formula & symmetry & functional & cell volume V (6 atoms) [Å³] \\
\hline
KSrBi & P4/nmm, #129 & PBEsol & 267.8 \\